Compound & Space group & Method & Result \\
\hline
Sn$_{8}$Cu$_{2}$Pt & C2/m & DFT-r2SCAN & energy above hull (E$_{hull}$) 123 meV atom⁻¹; cohesive energy per atom 3.59 eV per atom; electronic DOS g(E$_{F}$) 0.31 per eV per atom; unenhanced Sommerfeld coefficient γ 7.9 mJ/(mol K²); density ρ 7.91 g/cm³; spin-orbit-corrected formation energy per atom 0.010 eV per atom \\
Ga$_{5}$Ni$_{3}$Sc$_{2}$ & Cmc2$_{1}$ & DFT-r2SCAN & energy above hull (E$_{hull}$) 50 meV atom⁻¹; cohesive energy per atom 4.20 eV per atom; electronic DOS g(E$_{F}$) 0.40 per eV per atom; unenhanced Sommerfeld coefficient γ 9.5 mJ/(mol K²); density ρ 6.85 g/cm³ \\
AlZn$_{5}$Pt$_{6}$ & Immm & DFT-r2SCAN & energy above hull (E$_{hull}$) 0.0 meV atom⁻¹; cohesive energy per atom 4.47 eV per atom; electronic DOS g(E$_{F}$) 0.18 per eV per atom; unenhanced Sommerfeld coefficient γ 5.0 mJ/(mol K²); density ρ 14.89 g/cm³; spin-orbit-corrected formation energy per atom -0.688 eV per atom \\
Au$_{5}$Pd$_{2}$Mg & Pbam & DFT-r2SCAN & energy above hull (E$_{hull}$) 0.0 meV atom⁻¹; cohesive energy per atom 3.70 eV per atom; electronic DOS g(E$_{F}$) 0.22 per eV per atom; unenhanced Sommerfeld coefficient γ 4.24 mJ/(mol K²); density ρ 15.21 g/cm³; spin-orbit-corrected formation energy per atom -0.322 eV per atom \\
Al$_{5}$Ga & P$\bar{3}$m1 & DFT-r2SCAN & energy above hull (E$_{hull}$) 33 meV atom⁻¹; cohesive energy per atom 3.43 eV per atom; electronic DOS g(E$_{F}$) 0.38 per eV per atom; unenhanced Sommerfeld coefficient γ 5.40 mJ/(mol K²); density ρ 3.52 g/cm³ \\
In$_{2}$La$_{2}$Ca$_{2}$N & I4$_{1}$/amd & DFT-r2SCAN & energy above hull (E$_{hull}$) 46 meV atom⁻¹; cohesive energy per atom 3.93 eV per atom; electronic DOS g(E$_{F}$) 0.42 per eV per atom; unenhanced Sommerfeld coefficient γ 6.86 mJ/(mol K²); density ρ 5.43 g/cm³ \\
La$_{2}$I$_{2}$Cl & R$\bar{3}$m & r²SCAN+rVV10 & energy above hull (E$_{hull}$) 33 meV atom⁻¹; cohesive energy per atom 4.29 eV per atom; electronic DOS g(E$_{F}$) 0.49 per eV per atom; unenhanced Sommerfeld coefficient γ 5.75 mJ/(mol K²); density ρ 5.56 g/cm³; spin-orbit-corrected formation energy per atom -1.743 eV per atom \\
ZnRh$_{3}$Y$_{4}$ & Pmmm & DFT-r2SCAN & energy above hull (E$_{hull}$) 18 meV atom⁻¹; cohesive energy per atom 5.03 eV per atom; electronic DOS g(E$_{F}$) 0.47 per eV per atom; unenhanced Sommerfeld coefficient γ 8.88 mJ/(mol K²); density ρ 7.39 g/cm³ \\
Fe3Ni5 & Cmmm & DFT-r2SCAN & energy above hull (E$_{hull}$) 13 meV atom⁻¹; cohesive energy per atom 4.76 eV per atom; electronic DOS g(E$_{F}$) 0.51 per eV per atom; unenhanced Sommerfeld coefficient γ 9.68 mJ/(mol K²); density ρ 8.68 g/cm³ \\
LaCo2Si2 & P4/nmm & DFT-r2SCAN & energy above hull (E$_{hull}$) 94 meV atom⁻¹; cohesive energy per atom 5.10 eV per atom; electronic DOS g(E$_{F}$) 0.68 per eV per atom; unenhanced Sommerfeld coefficient γ 8.05 mJ/(mol K²); density ρ 6.58 g/cm³ \\
Al$_{5}$Cu$_{3}$Ca$_{2}$ & Ibam & DFT-r2SCAN & energy above hull (E$_{hull}$) 61 meV atom⁻¹; cohesive energy per atom 3.68 eV per atom; electronic DOS g(E$_{F}$) 0.37 per eV per atom; unenhanced Sommerfeld coefficient γ 8.6 mJ/(mol K²); density ρ 3.69 g/cm³ \\
CuTiGe & I4/mmm & DFT-r2SCAN & energy above hull (E$_{hull}$) 0.0 meV atom⁻¹; cohesive energy per atom 4.64 eV per atom; electronic DOS g(E$_{F}$) 0.31 per eV per atom; unenhanced Sommerfeld coefficient γ 2.22 mJ/(mol K²); density ρ 7.05 g/cm³ \\
Pd3Cu5 & Cmmm & DFT-r2SCAN & energy above hull (E$_{hull}$) 11 meV atom⁻¹; cohesive energy per atom 4.08 eV per atom; electronic DOS g(E$_{F}$) 0.35 per eV per atom; unenhanced Sommerfeld coefficient γ 6.56 mJ/(mol K²); density ρ 10.28 g/cm³ \\
Ag$_{2}$MgCa$_{2}$ & P4/mbm & DFT-r2SCAN & energy above hull (E$_{hull}$) 20 meV atom⁻¹; cohesive energy per atom 2.59 eV per atom; electronic DOS g(E$_{F}$) 0.52 per eV per atom; unenhanced Sommerfeld coefficient γ 6.20 mJ/(mol K²); density ρ 4.12 g/cm³ \\
ZnFe$_{2}$Ti & P4/mmm & DFT-r2SCAN & energy above hull (E$_{hull}$) 135 meV atom⁻¹; cohesive energy per atom 3.93 eV per atom; electronic DOS g(E$_{F}$) 0.57 per eV per atom; unenhanced Sommerfeld coefficient γ 5.32 mJ/(mol K²); density ρ 7.21 g/cm³ \\
MoV$_{15}$ & Cmmm & DFT-r2SCAN & energy above hull (E$_{hull}$) 14 meV atom⁻¹; cohesive energy per atom 4.75 eV per atom; electronic DOS g(E$_{F}$) 1.45 per eV per atom; unenhanced Sommerfeld coefficient γ 54.9 mJ/(mol K²); density ρ 6.59 g/cm³ \\
Ta$_{8}$CoSe$_{8}$ & Pnma & DFT-r2SCAN & energy above hull (E$_{hull}$) 0.0 meV atom⁻¹; cohesive energy per atom 5.95 eV per atom; electronic DOS g(E$_{F}$) 0.37 per eV per atom; unenhanced Sommerfeld coefficient γ 14.8 mJ/(mol K²); density ρ 10.59 g/cm³; spin-orbit-corrected formation energy per atom -0.743 eV per atom \\
AlRh$_{5}$Mg$_{2}$Si$_{2}$ & P4/mbm & DFT-r2SCAN & energy above hull (E$_{hull}$) 46 meV atom⁻¹; cohesive energy per atom 5.18 eV per atom; electronic DOS g(E$_{F}$) 0.24 per eV per atom; unenhanced Sommerfeld coefficient γ 5.8 mJ/(mol K²); density ρ 7.40 g/cm³ \\
Au$_{6}$AgLa$_{2}$ & P$\bar{3}$m1 & DFT-r2SCAN & energy above hull (E$_{hull}$) 88 meV atom⁻¹; cohesive energy per atom 4.07 eV per atom; electronic DOS g(E$_{F}$) 0.43 per eV per atom; unenhanced Sommerfeld coefficient γ 9.00 mJ/(mol K²); density ρ 12.99 g/cm³; spin-orbit-corrected formation energy per atom -0.597 eV per atom \\
AgCrNpO6 & P-31c & DFT-r2SCAN & energy above hull (E$_{hull}$) 112 meV atom⁻¹; cohesive energy per atom 5.11 eV per atom; electronic DOS g(E$_{F}$) 0.25 per eV per atom; unenhanced Sommerfeld coefficient γ 5.22 mJ/(mol K²); density ρ 7.28 g/cm³; spin-orbit-corrected formation energy per atom -2.061 eV per atom \\
ScMg$_{2}$S$_{3}$ & P$\bar{3}$m1 & DFT-r2SCAN & energy above hull (E$_{hull}$) 62 meV atom⁻¹; cohesive energy per atom 4.48 eV per atom; electronic DOS g(E$_{F}$) 0.26 per eV per atom; unenhanced Sommerfeld coefficient γ 3.60 mJ/(mol K²); density ρ 2.97 g/cm³ \\
NiNb$_{4}$B & P4/mcc & DFT-r2SCAN & energy above hull (E$_{hull}$) 55 meV atom⁻¹; cohesive energy per atom 6.42 eV per atom; electronic DOS g(E$_{F}$) 0.54 per eV per atom; unenhanced Sommerfeld coefficient γ 7.56 mJ/(mol K²); density ρ 8.35 g/cm³ \\
Nb2PdSe4S2 & C2/m & r²SCAN+rVV10 & energy above hull (E$_{hull}$) 7 meV atom⁻¹; cohesive energy per atom 4.75 eV per atom; electronic DOS g(E$_{F}$) 0.18 per eV per atom; unenhanced Sommerfeld coefficient γ 3.69 mJ/(mol K²); density ρ 5.78 g/cm³ \\
SnPd$_{2}$Ca$_{6}$ & Immm & DFT-r2SCAN & energy above hull (E$_{hull}$) 44 meV atom⁻¹; cohesive energy per atom 3.24 eV per atom; electronic DOS g(E$_{F}$) 0.42 per eV per atom; unenhanced Sommerfeld coefficient γ 8.82 mJ/(mol K²); density ρ 3.65 g/cm³; spin-orbit-corrected formation energy per atom -0.571 eV per atom \\